Computed values

PBEsol, harmonic run on zircon-type thorium germanate (ThGeO4), element: Th finished: ω_upper/ω_lower for the first phonon band gap (PBEsol, 1 if none) = 1.29, zero-point vibrational energy calculated with PBEsol = 64.6 meV per atom, PBEsol vibrational entropy S_vib at 298 K = 127.8 J/(mol K), harmonic lattice specific heat at 298 K computed with the PBEsol functional = 115.8 J/(mol K), average Th vibrational frequency (PBEsol) = 130 1/cm, single-axis r.m.s. vibration amplitude of thorium at 298 K calculated with the PBEsol functional = 0.063 Å